Computed values

Calculations on B11 AgTi in P4/nmm with DFT-r2SCAN yield an electric field gradient Vzz at Ti of -0.06 ×10²¹ V/m², an EFG asymmetry parameter η at the Ti site of 0.00, a Ti quadrupolar coupling magnitude of 0.382 MHz, a highest Ti NQR frequency of 0.082 MHz, an electric field gradient Vzz at Ag of -1.09 ×10²¹ V/m² and an EFG asymmetry parameter η at the Ag site of 0.00.
Calculations on Au₂Pd₂Zn₃ in C2/m with DFT-r2SCAN yield a perceptual lightness L* of 83, a color coordinate a* of 2, a b* value of 8 and a CIELAB chroma C* of 9.
With DFT-r2SCAN, we obtain for Ca6Zn5Sn in Immm a σ_abs/V for a small spherical nanoparticle in water at λ = 400–700 nm of 28 μm²/μm³ and a σ_abs/V for a small spherical nanoparticle in water at λ = 700–1350 nm of 7.3 μm²/μm³.
With DFT-r2SCAN, we obtain for As substituting for Si at the TiC(111)/4H-SiC(0001) interface (3.05×10¹⁴ per cm²) (remark: the reference site may not be converged; a lone dopant may differ; an idealized interface; this method failed its lab check on Si and Ge) a segregation energy E_seg referenced to 4H-SiC bulk (negative = favors interface) of -2.11 eV.
With DFT-r2SCAN, we obtain for Cu₂GaS₄Sb in Pmn2₁ a Sb 5s-band center vs. VBM (occupied states) of -8.66 eV, a number of electrons in occupied 5p states per Sb atom of 2.3, a number of electrons in occupied 3p states per S atom of 4.7 and a S 3p-band center vs. VBM (occupied states) of -3.92 eV.
Calculations on MoTe₆W₂ in P3m1 with r2SCAN+rVV10 yield a dNN(Mo–Te) of 2.72 Å and a dNN(W–Te) of 2.72 Å.
With DFT-r2SCAN, we obtain for PdTiZr in Amm2 a volume per atom of 18.1 Å^3/atom.
Calculations on Ho₂S₃ (diholmium trisulfide) in Pnma with DFT-r2SCAN yield an average on-site force constant of Ho of 134 N/m and an average on-site force constant of S of 119 N/m.
With DFT-r2SCAN, we obtain for Ge₃Te₃Y₁₀ in P6̄2m a magnetic moment on the germanium atom of -0.05 Bohr magnetons.
Calculations on Ba₂CaO₆Se in Fm3̄m with r2SCAN with spin–orbit coupling yield a spin-orbit splitting energy Δ0 of the valence band of 0.018 eV, a valence-band spin-splitting energy of 0.00 meV, a valence-band spin-splitting constant of 0.00 eV Å, a magnitude of the conduction-band spin splitting of 0.00 meV and a k-linear conduction-band spin-splitting coefficient of 0.00 eV Å.
Calculations on InPt₂Sb in P6̄m2 with DFT-r2SCAN yield a bandwidth of hyperbolic dispersion of 0.00 eV and an average interband contribution to Im(ε) in the 800–2500 nm range of 17.
Calculations on As₂BeGe in I4̄2d with PBEsol, with HSE06's band energies yield an acoustic-phonon contribution to the hole resistivity, to the nearest 5% of 15 %, a momentum relaxation time τm for holes of 150 fs, a μh along c (tetragonal, trigonal or hexagonal) of 660 cm²/(V s), a mobility of holes along the most favourable axis, computed using full matrix elements of 800 cm²/(V s), an absolute value of the Seebeck coefficient S at p = 10¹⁸ cm⁻³ (p-type, same model) of 360 μV K⁻¹ and a HSE06 valence-band density-of-states mass of 0.41 m₀.
Calculations on Co₅Ir₆Ni in Immm with DFT-r2SCAN yield a highest Ni NQR frequency of 0.853 MHz.
With r2SCAN+rVV10, we obtain for a HfRu(100)/AgLaOS(001) junction (remark: this method failed a lab check: work of separation) a work per unit area to separate the interface into two free surfaces of 3.06 J/m2.
Calculations on Ta₅Si₃ (pentatantalum trisilicide) in Fmmm with mBEEF yield an average DOS within approximately ±0.4 eV of the Fermi level of 0.350 states/eV per atom.
With r2SCAN+rVV10 with HSE06 band edges, we obtain for FeCo(110) deposited on SrHCl(001) (remark: this method failed a lab check: a barrier's change between two metals on one substrate) an n-type Schottky barrier of 2.09 eV and a p-type Schottky barrier of 2.95 eV.
Calculations on Cl incorporated on the S sublattice in anorpiment (arsenious sulfide) in P1̄ (site 2i at 0.31 0.78 0.62) with r2SCAN+rVV10 with HSE06 band edges yield a ZPL position for hole capture by a center of charge -1 of 1.44 eV and a classical nonradiative hole-trapping barrier (defect charge -1 before capture) of 0.06 eV.
Calculations on Y4(Te4O10)(SO4)4 in P-1 with DFT-r2SCAN yield an electron density-of-states effective mass of 3.4 m₀, a NC (300 K) of 1.6e+20 cm^-3, a splitting between the lowest and second-lowest conduction bands of 0.59 eV, a hole effective mass of 6.6 m₀, a DOS effective mass m*_DOS (holes) of 6.5 m₀ and a hole effective density of states (Nv) at 300 K of 4.1e+20 cm^-3.
Calculations on TiAuGa in F-43m with PET-OMat-S (machine-learned potential) (remark: without LO-TO splitting) yield a highest-frequency Γ mode without LO–TO splitting of 224 cm^-1.
With DFT-r2SCAN, we obtain for B₂Co₃Er in P6/mmm a σ_abs/V for a small spherical nanoparticle in water at λ = 400–700 nm of 16 μm²/μm³ and a σ_abs/V for a small spherical nanoparticle in water at λ = 700–1350 nm of 4.7 μm²/μm³.
With DFT-HSE06, we obtain for a neutral W vacancy (site 1 of 2) in MoW in P4/nmm (32-atom cell) an average DOS within approximately ±0.4 eV of the Fermi level of 0.406 states/eV per atom.
With DFT-r2SCAN, we obtain for P₂Th in Pnma a reflectance at 450 nm of 53 %, a reflectance at 550 nm of 49 %, a reflectance at 633 nm of 47 % and a reflectance at 650 nm of 46 %.
Calculations on K₂NpO₈P₂ in P3̄ with r2SCAN+U yield a magnetic moment on the neptunium atom of 2.64 Bohr magnetons.
Calculations on the (1 0 1) Cu₂NiZn₅ surface in I4/mmm (terminated by a half layer of Zn over Zn and Cu) with DFT-r2SCAN yield a specific surface energy of 1.47 J/m2.
Calculations on huntite-type yttrium aluminium borate with r2SCAN+rVV10, Reuss's bound, as under hydrostatic pressure yield a K0 of 199 GPa.
Calculations on the (110) surface of NaBaAlWO6 in P1 with DFT-r2SCAN (remark: perhaps lowered by a distortion) yield a specific surface energy of 0.79 J/m2.
With DFT-HSE06, we obtain for As incorporated on the N sublattice (next to 3 Ca and 3 Zr) in Ca₄N₈TaZr₃ in R3̄m (1 in 16) a substitutional energy of 3.83 eV.
With DFT-r2SCAN, we obtain for a-Fe₇₀Si₁₀B₂₀ (remark: a learned potential made the glass) a ρ of 6.967 g/cm³, a mean number of nearest neighbours of 11.95, an average nearest-neighbor bond length of 2.458 Å and a formation energy of -0.040 eV per atom.
Calculations on SrHfO₃ (strontium hafnium oxide) in R3̄ (at 300 K) with DFT-r2SCAN yield a phonon frequency below which 50% of the heat is carried for a grain size of 100 nm of 67 cm^-1 and a phonon frequency below which 90% of the heat is carried for a grain size of 100 nm of 164 cm^-1.
Calculations on cubic double perovskite strontium aluminum niobate (+3% biaxial strain in the (001) plane, other dimensions held) with M06-2X yield a calculated band-gap energy of 7.77 eV.
With r2SCAN+rVV10, we obtain for a Be(0001)/TaSb₂(201̄) junction a work per unit area to separate the interface into two free surfaces of 1.42 J/m2, a closest atomic contact across the interface of 2.39 Å and a contact potential difference Φ(film) − Φ(substrate) of 0.523 eV.
Calculations on CsP2SeO8 in C2/m with DFT-r2SCAN yield a formation energy per atom of -1.73 eV per atom.